First-principles data

compound & functional & remark & W_sep [J/m²] \\
\hline
NaTl-type LiGa(110)/orthorhombic LaYO3(001) interface & r²SCAN+rVV10 & this method failed a lab check: work of separation & 1.50 \\